{"formula": "MgSO4", "sg": "Cmcm", "xc": "PET-MAD-S 1.6 (machine-learned potential)", "unit cell volume (24 atoms) [Å³]": 276.7}
{"formula": "CuLiO", "sg": "#139", "xc": "DFT-r2SCAN", "unit cell volume (24 atoms) [Å³]": 269.3, "volume per atom [Å³]": 11.22}
{"formula": "AgPd₂Sn₂", "sg": "#156", "xc": "DFT-PBE", "unit cell volume [Å³]": 102.1, "number of formula units Z": 1}
{"formula": "Co₂Fe₂Ga", "sg": "#166", "xc": "DFT-PBEsol", "unit cell volume (hexagonal axes) [Å³]": 167.5, "number of atoms in the cell": 15}
{"formula": "AsNaTe₂", "sg": "#166", "xc": "DFT-r2SCAN", "unit cell volume (hexagonal axes, Z = 3) [Å³]": 343.8}
{"formula": "Ni3Sb2", "sg": "Ibam", "xc": "DFT-PBEsol", "unit cell volume [Å³]": 307.7, "number of atoms in the cell": 20}
{"formula": "OsSbS", "sg": "P21/c", "xc": "DFT-PBEsol", "unit cell volume (Z = 4) [Å³]": 220.3}
{"formula": "As₄GaIn₃", "sg": "#160", "xc": "DFT-PBEsol", "unit cell volume (hexagonal axes, 24 atoms) [Å³]": 643.6, "volume per atom [Å³]": 26.82}
{"formula": "CaNaO₄Sb", "sg": "#26", "xc": "DFT-r2SCAN", "unit cell volume [Å³]": 177.5, "number of atoms in the cell": 14}
{"formula": "BiAsSe2Te", "sg": "R3m", "xc": "PBE+D3(BJ)", "unit cell volume (hexagonal axes, Z = 3) [Å³]": 399.5}
{"formula": "zinc-blende AsB", "xc": "DFT-PBE", "unit cell volume [Å³]": 112.1, "number of atoms in the cell": 8}
{"formula": "hexagonal B₂V", "xc": "DFT-r2SCAN", "unit cell volume (Z = 1) [Å³]": 23.25}